Simulation summary

derived from AMSET without the carriers' screening of phonons (r2SCAN's bands fitted to HSE06's, with spin-orbit coupling), and from the phonons' Boltzmann equation (r2SCAN+rVV10) gives molybdenum(IV) telluride (space group R-3m, rhombohedral) (temperature: 300) a peak figure of merit with electrons at 600 K for the lattice scaled from 300 K of 0.51. derived from AMSET without the carriers' screening of phonons (r2SCAN's bands fitted to HSE06's, with spin-orbit coupling), and from the phonons' Boltzmann equation (r2SCAN) gives SnCaBa (space group Pnma, orthorhombic) a peak figure of merit with electrons at 600 K for the lattice scaled from 300 K of 0.406.